Computed values

Ca2V3O8 [C2/m] by HSE06, on the structure from r2SCAN+U → electronic permittivity in HSE06 4.33